DFT results

InGa₂AlAsSb₃ (space group Cm) by DFT-LDA => unit cell volume 444.8 Å³, number of formula units Z 2, volume per atom 27.80 Å³